Computed values

Calculations on Sr2PtCu (R3m, no. 160) with r2SCAN+rVV10 yield an electron occupation of the 5d subshell per platinum atom of 9.5, an EF-referenced center of mass of the occupied Pt 5d partial DOS of -3.12 eV, an electron occupation of the 3d subshell per copper atom of 9.8 and an EF-referenced center of mass of the occupied Cu 3d partial DOS of -2.85 eV. Calculations on the Cu 2p3/2 core level of orthorhombic CuGeO3 (Pmma) with HSE06 hybrid DFT yield a binding energy below the valence band edge of 929.28 eV. Calculations on Pt2TiSiS6 (C2/m, no. 12) with r2SCAN+rVV10 yield a net spin moment of 0.00 Bohr magnetons per atom. With r2SCAN meta-GGA, we obtain for Mn2CoSn (Imm2, no. 44) a theoretical Eg (with SOC) of 0.00 eV.